{"formula": "tetragonal V4Mn5Si", "sg": "P4/mmm", "xc": "r2SCAN", "resistivity times mean free path along worst axis [×10⁻¹⁶ Ω m²]": 36.3, "spin polarisation of current [%]": 75}
{"formula": "monoclinic MgSc2TaN4", "sg": "P2/m", "xc": "r2SCAN", "resistivity times mean free path along worst axis [×10⁻¹⁶ Ω m²]": 21.1}
{"formula": "tetragonal NiPd5P", "sg": "P4/mmm", "xc": "r2SCAN", "resistivity times mean free path along worst axis [×10⁻¹⁶ Ω m²]": 20.5}
{"formula": "tetragonal Ca2Rh3PdAs4", "sg": "P-4m2", "xc": "r2SCAN", "resistivity times mean free path along worst axis [×10⁻¹⁶ Ω m²]": 30.9}
{"formula": "ZrPt7", "sg": "I4/mmm", "xc": "r2SCAN", "resistivity times mean free path along worst axis [×10⁻¹⁶ Ω m²]": 19.5}
{"formula": "monoclinic Ca8Rh2Ag", "sg": "Cm", "xc": "r2SCAN", "resistivity times mean free path along worst axis [×10⁻¹⁶ Ω m²]": 36.9}
{"formula": "monoclinic SrRuZn3", "sg": "C2/m", "xc": "r2SCAN", "resistivity times mean free path along worst axis [×10⁻¹⁶ Ω m²]": 86.9}
{"formula": "tetragonal Ti2Ag3", "sg": "P4/nmm", "xc": "r2SCAN", "resistivity times mean free path along worst axis [×10⁻¹⁶ Ω m²]": 57.2}
{"formula": "tetragonal Hf2TaRu5Si2", "sg": "P4/mbm", "xc": "r2SCAN", "resistivity times mean free path along worst axis [×10⁻¹⁶ Ω m²]": 377}
{"formula": "Y2PtIn3", "sg": "Pmm2", "xc": "r2SCAN", "resistivity times mean free path along worst axis [×10⁻¹⁶ Ω m²]": 40.9}
{"formula": "AuZn8", "sg": "I4/mmm", "xc": "r2SCAN", "resistivity times mean free path along worst axis [×10⁻¹⁶ Ω m²]": 8.77}
{"formula": "tetragonal ZrIn", "sg": "P4/mmm", "xc": "r2SCAN", "resistivity times mean free path along worst axis [×10⁻¹⁶ Ω m²]": 17.1}